Simulation summary

LaRh₂NiGa₄ (space group R3̄m, no. 166) by PBEsol => cell volume V (hexagonal axes) 397.9 Å³, number of formula units Z 3
Mo₆SnGa (space group P4/mmm, no. 123) by PET-MAD-S 1.6 (machine-learned potential) => volume of the conventional unit cell 127.5 Å³, number of formula units Z 1